At the r2SCAN+SOC level, electrons in ZnSnSbAs (R3m) (remark: The undoped crystal's own electrons and holes change the coefficient by 10 μV/K or more up to 10¹⁹ per cm³ at 300 K, up to 10¹⁹ at 600 K and up to 10²⁰ at 900 K, and the second set's often at heavier doping and lower temperature too. Those values hang on the overlap, and on giving electrons and holes the same relaxation time. r2SCAN can close a real gap. HSE06 gives these bands a gap of 0.24 eV) shows a maximum S²σ/τ at room temperature of 6.8 ×10¹⁰ W/(m K² s), a maximum S²σ/τ at 600 K of 19 ×10¹⁰ W/(m K² s) and a maximum S²σ/τ at 900 K of 38 ×10¹⁰ W/(m K² s). According to HSE06+SOC, n-type conduction in Sr2Cu2O5 (Pbam, #55) has a highest power factor normalised by the relaxation time at room temperature with a Seebeck coefficient of magnitude no less than 100 microvolts per K of 6.9 ×10¹⁰ W/(m K² s). At the HSE06+SOC level, n-type conduction in TiGeO4 (Cmmm, #65) shows a maximum S²σ/τ at room temperature of 3.4 ×10¹⁰ W/(m K² s), a maximum S²σ/τ at 600 K of 10 ×10¹⁰ W/(m K² s) and a maximum S²σ/τ at 900 K of 22 ×10¹⁰ W/(m K² s). At the HSE level, hole carriers in rock-salt thulium monophosphide shows a maximum S²σ/τ at room temperature of 2.0 ×10¹⁰ W/(m K² s), a maximum S²σ/τ at 600 K of 6.5 ×10¹⁰ W/(m K² s) and a maximum S²σ/τ at 900 K of 12 ×10¹⁰ W/(m K² s). At the r2SCAN+SOC level, n-type conduction in CaGa2SnO6 (R-3, #148) shows a maximum S²σ/τ at room temperature of 2.5 ×10¹⁰ W/(m K² s), a maximum S²σ/τ at 600 K of 7.0 ×10¹⁰ W/(m K² s) and a maximum S²σ/τ at 900 K of 13 ×10¹⁰ W/(m K² s). According to HSE06+SOC, n-type conduction in TlAlSe2 (I4/mcm, #140) has a maximum S²σ/τ at room temperature of 2.6 ×10¹⁰ W/(m K² s), a maximum S²σ/τ at 600 K of 9.7 ×10¹⁰ W/(m K² s) and a maximum S²σ/τ at 900 K of 20 ×10¹⁰ W/(m K² s). At the HSE06+SOC level, holes in C8H8BF2LiN2O4 (P21/m) (remark: The holes are so heavy that they may hop rather than move in bands, which the calculation assumes) shows a maximum S²σ/τ at room temperature of 2.6 ×10¹⁰ W/(m K² s), a maximum S²σ/τ at 600 K of 1.6 ×10¹⁰ W/(m K² s) and a maximum S²σ/τ at 900 K of 1.2 ×10¹⁰ W/(m K² s). At the HSE06+SOC level, n-type conduction in SrLa2O4 (Fd-3m, #227) shows a maximum S²σ/τ at room temperature of 6.9 ×10¹⁰ W/(m K² s), a maximum S²σ/τ at 600 K of 23 ×10¹⁰ W/(m K² s) and a maximum S²σ/τ at 900 K of 44 ×10¹⁰ W/(m K² s).